Simulation summary

r2SCAN meta-GGA gives YRh2Ga3 in P6/mmm a calculated electronic band gap of 0.00 eV. HSE06 + spin-orbit coupling predicts that hole transport in ZrNiSi (zirconium nickel silicide) in Pnma, #62 has an absolute Seebeck coefficient S(T = 300 K) at doping level N = 1e+18 cm⁻³ of -25 μV K⁻¹, an absolute Seebeck coefficient S(T = 300 K) at doping level N = 1e+19 cm⁻³ of -25 μV K⁻¹, an absolute Seebeck coefficient S(T = 300 K) at doping level N = 1e+20 cm⁻³ of -22 μV K⁻¹ and an absolute Seebeck coefficient S(T = 300 K) at doping level N = 1e+21 cm⁻³ of 34 μV K⁻¹.